Calculated properties

Compound, Symmetry, Method, Bandgap E_g (QSGW + vertex) [eV], Lowest direct QP bandgap (QSGW incl. vertex correction) [eV]
Sn3PbO8, Immm, QSGW with the vertex, 3.14, 3.23